Q: What does MACE-MPA-0 (machine-learned potential) give for Bi2Te2Se (#71)?
A: The unit cell volume is 354.1 Å³ and the number of atoms in the cell is 10.

Task: estimate the r2SCAN result for K3TeO3F3 (#146) (remark: doubtful: two programs disagree under PBEsol).
Answer: unit cell volume (hexagonal axes) 512.0 Å³ and number of formula units Z 3